hexagonal ZnPtLa [P-6m2, hexagonal]
functional: DFT (PBEsol)
unit cell volume: 64.91 Å³
number of formula units Z: 1

SbBr11 [P-1]
functional: r²SCAN+rVV10
unit cell volume (12 atoms): 399.0 Å³

anti-Ruddlesden-Popper Bi2Ba4O
functional: r²SCAN+rVV10
unit cell volume: 516.0 Å³
number of formula units Z: 2

tetragonal CdMgBe2Se4 [I-4, tetragonal]
functional: HISS
unit cell volume: 343.8 Å³
number of formula units Z: 2
volume per atom: 21.49 Å³